{"formula": "Zn (0001) (P6₃/mmc)/As (0001) (R-3m)", "xc": "r2SCAN+rVV10", "work of separation [J/m²]": 0.61, "shortest distance across [Å]": 2.59, "contact potential [eV]": -0.28}
{"formula": "ScAs (100) (Fm-3m)/MgAs₄ (101) (P4₁2₁2)", "xc": "r2SCAN+rVV10", "remark": "this method failed a lab check: work of separation", "work of separation [J/m²]": 0.815}
{"formula": "XeF₄ (11-1) (P2₁/c)/SnSb₂Te₄ (0001) (R-3m)", "xc": "r2SCAN+rVV10", "work of separation [J/m²]": 0.205, "shortest distance across [Å]": 3.09, "interface dipole [eV]": 0.388}
{"formula": "SmSI (0001) (R-3m)/MoO₃ (100) (Pnma)", "xc": "r2SCAN+rVV10", "work of separation [J/m²]": 0.18, "shortest distance across [Å]": 3.35, "interface dipole [eV]": -0.29}
{"formula": "F-43m InSb(100) on Fm-3m LiH(100)", "xc": "r2SCAN+rVV10", "work of separation [J/m²]": 0.391, "shortest distance across [Å]": 2.06, "interface dipole [eV]": 1.22}
{"formula": "LiCl (100) (Fm-3m)/SrSiO₃ (100) (C2/c), coincidence cell 2", "xc": "r2SCAN+rVV10", "work of separation [J/m²]": 0.686, "shortest distance across [Å]": 1.88, "interface dipole [eV]": 1.66}
{"formula": "P63/mmc Ti2AlC(0001) on I-42d CuBSe2(101)", "xc": "r2SCAN+rVV10", "remark": "this method failed a lab check: work of separation", "work of separation [J/m²]": 2.84}
{"formula": "F-43m ScAuSn(110) on P42/nmc HfO2(100)", "xc": "r2SCAN+rVV10", "work of separation [J/m²]": 1.61, "shortest distance across [Å]": 1.94, "interface dipole [eV]": 1.20}
{"formula": "ZrTe₂ (0001) (P-3m1)/CaF₂ (111) (Fm-3m)", "xc": "r2SCAN+rVV10", "remark": "this method failed a lab check: work of separation", "work of separation [J/m²]": 0.302}
{"formula": "P6/mmm YSi2(10-10) on I4mm BaSrTi2O6(110) [perovskite (100)]", "xc": "r2SCAN+rVV10", "remark": "this method failed a lab check: work of separation", "work of separation [J/m²]": 1.56}
{"formula": "La (0001) (P6₃/mmc)/Nb₅Se₄ (110) (I4/m)", "xc": "r2SCAN+rVV10", "work of separation [J/m²]": 1.95, "shortest distance across [Å]": 2.94, "contact potential [eV]": -0.414}
{"formula": "Fe (110) in contact with TaSi₂ (10−11)", "xc": "r2SCAN+rVV10", "remark": "this method failed its lab check", "work of separation [J/m²]": 3.76, "work of adhesion (at most twice the metal's surface energy) [J/m²]": 3.76, "contact angle [degrees]": 71}